DFT results

## wurtzite AlN (P63mc)
GGA-PBE results
unit cell volume: 42.60 Å³
number of formula units Z: 2

## TiMo₂Mn (F-43m)
MS2 results
volume of the conventional unit cell (Z = 4): 228.7 Å³
volume per atom: 14.30 Å³

## CaCu₄P₂ (P4₂/mnm)
GGA-PBEsol results
unit cell volume: 193.0 Å³
number of formula units Z: 2
volume per atom: 13.79 Å³

## SrCaAuAg (F-43m)
PET-OMat-S (machine-learned potential) results
unit cell volume: 435.6 Å³
number of formula units Z: 4

## PtAlO₄ (Pmmm)
BEEF-vdW results
unit cell volume (12 atoms): 125.2 Å³

## Zn₂Ti₃O₈ (R-3m)
SevenNet-0 (machine-learned potential) results
conventional cell volume (hexagonal axes): 450.8 Å³
number of formula units Z: 3

## Si₂NCl₇ (P1)
r2SCAN+D4 results
cell volume V (10 atoms): 291.0 Å³

## CaGeF₆ (Fm-3m)
r²SCAN results
cell volume: 528.0 Å³
number of formula units Z: 4

## Ge₄SSe₂Te (Cmmm)
GGA-PBEsol results
unit-cell volume: 349.6 Å³
number of formula units Z: 2

## Mo2O5 (Pnna)
r2SCAN+U results
unit cell volume (Z = 8): 1093 Å³
volume per atom: 19.52 Å³

## NbPd₂ (Immm)
DFT-LDA results
unit cell volume: 89.25 Å³
number of formula units Z: 2

## La₂Pt₂Al (Immm)
r²SCAN results
cell volume V: 231.5 Å³
number of atoms in the cell: 10

## SnWO₅ (I4mm)
r²SCAN results
unit-cell volume: 260.8 Å³
number of atoms in the cell: 14
volume per atom: 18.63 Å³

## Ca₂MgInO (P4/mmm)
GGA-PBEsol results
unit cell volume (Z = 1): 101.7 Å³

## TlBi2O4I (P4/mmm)
r2SCAN+rVV10 results
unit-cell volume: 146.1 Å³
number of formula units Z: 1

## NaAs₄N₃O₆ (P6/mmm)
r2SCAN+D3(BJ) results
cell volume V: 214.4 Å³
number of formula units Z: 1

## RhPt3 (Pm-3m)
r²SCAN results
unit-cell volume (Z = 1): 59.59 Å³
volume per atom: 14.90 Å³

## Cs₂LiAsO₃ (P2₁/m)
r²SCAN results
conventional cell volume (Z = 2): 308.7 Å³

## LiSr₂InI₆ (R3)
r2SCAN+rVV10 results
cell volume V (hexagonal axes): 1253 Å³
number of formula units Z: 3

## Fe3Sn (Pm-3n)
r²SCAN results
unit cell volume (8 atoms): 113.2 Å³

## BaCa2(PO4)2 (R-3)
r²SCAN results
cell volume V (hexagonal axes): 489.5 Å³
number of formula units Z: 3

## zinc-blende HgSe (F-43m)
r2SCAN+rVV10 results
unit cell volume: 232.0 Å³
number of formula units Z: 4

## Rb₃Y₃PuS₈ (R-3m)
r2SCAN+rVV10 results
cell volume (hexagonal axes): 1291 Å³
number of atoms in the cell: 45

## Co₄Mn₃Fe (Im-3m)
MEAM (force field) results
unit cell volume (16 atoms): 183.3 Å³